Compound  Space group  Case  Method  Result  measured
rocksalt PbSe  -  -  PBEsol  isotropically averaged linear thermal expansion coefficient (TEC) at room temperature 19.71 ppm/K; heat-capacity-weighted average of the mode Grüneisen parameters at room temperature 2.213; Cp(300 K) 51.08 J/(mol K); S_298.15 101.58 J/(mol K)  linear thermal expansion coefficient = 19.4 10⁻⁶/K (cubic, 300 K), Grüneisen parameter = 1.65 (NaCl type), heat capacity = 50 J/(mol K) (cubic, single crystal), standard entropy = 102.5 J/(mol K) (298 K)
CsGaTiO4  Cm  -  r2SCAN  constant-volume heat capacity at 50 K 43.4 J/(mol K); constant-volume heat capacity at 100 K 76.3 J/(mol K); constant-volume heat capacity at 200 K 114.1 J/(mol K); constant-volume heat capacity at 298 K 135.1 J/(mol K); constant-volume heat capacity at 600 K 161.0 J/(mol K); constant-volume heat capacity at 1000 K 169.4 J/(mol K)  -
Ho3Fe4Ge4  Immm  -  PBEsol, harmonic, at constant volume  PBEsol harmonic phonon heat capacity CV at 298 K 258 J/(mol K)  -
Hf4SnC3  P63/mmc  element: Hf  a learned potential, harmonic, on a structure that the potential relaxed and DFT didn't  upper-to-lower edge frequency ratio of the lowest phonon band gap (machine-learning potential, 1 if no gap) 1.96; zero-point vibrational energy (ZPVE) from a machine-learning interatomic potential 57.1 meV atom⁻¹; vibrational entropy at 298 K from a machine-learning potential 196.0 J/(mol K); MLIP-predicted mean hafnium phonon frequency 154 cm^-1; rms displacement of Hf along one axis at 298 K from a machine-learned potential 0.050 Å  -